Calculated properties

amorphous Ge22Sb22Se34Te22 was studied in r2SCAN+rVV10 (remark: a learned potential made the glass; this method failed its lab check; its conductivities tend to be low), where its κ_AF at 300 K equals 0.155 W/(m·K) and its 300 K thermal diffusivity equals 0.120 mm²/s.

an amorphous solid of 58.1% CaO, 27.1% Al2O3, 7.9% SiO2, 6.9% MgO by moles was studied in r2SCAN+rVV10 (remark: a learned potential made the glass; this method failed its lab check; its conductivities tend to be low), where its κ_AF at 300 K equals 1.03 W/(m·K) and its 300 K thermal diffusivity equals 0.466 mm²/s.

amorphous Ge37S50Se13 was studied in r2SCAN+rVV10 (remark: a learned potential made the glass; this method failed its lab check; its conductivities tend to be low), where its κ_AF at 300 K equals 0.214 W/(m·K) and its 300 K thermal diffusivity equals 0.154 mm²/s.

Within r2SCAN+rVV10, AlSiOxNy glass (Al:Si = 70:30, O:N = 75:25) (remark: a learned potential made the glass; this method failed its lab check; its conductivities tend to be low) is found to have a κ_AF at 300 K of 1.32 W/(m·K) and a 300 K thermal diffusivity of 0.581 mm²/s.

Within r2SCAN+rVV10, amorphous Ge19Te47S34 (remark: a learned potential made the glass; this method failed its lab check; its conductivities tend to be low) is found to have a κ_AF at 300 K of 0.127 W/(m·K) and a 300 K thermal diffusivity of 0.105 mm²/s.

Within r2SCAN+rVV10, non-crystalline Ga/W-doped ZnO (12 cation % Ga and 10 cation % W) (remark: a learned potential made the glass; this method failed its lab check; its conductivities tend to be low) is found to have a κ_AF at 300 K of 0.721 W/(m·K) and a 300 K thermal diffusivity of 0.272 mm²/s.

non-crystalline La₁₀.₈Hf₉.₇Al₈.₉Zr₇.₈O₅₉N₃.₈ was studied in r2SCAN+rVV10 (remark: a learned potential made the glass; this method failed its lab check; its conductivities tend to be low), where its κ_AF at 300 K equals 0.787 W/(m·K) and its 300 K thermal diffusivity equals 0.340 mm²/s.

Within r2SCAN+rVV10, non-crystalline Zr-La-Si-Hf-O (cation ratio Zr:La:Si:Hf = 44:22:20:14) (remark: a learned potential made the glass; this method failed its lab check; its conductivities tend to be low) is found to have a κ_AF at 300 K of 0.778 W/(m·K) and a 300 K thermal diffusivity of 0.339 mm²/s.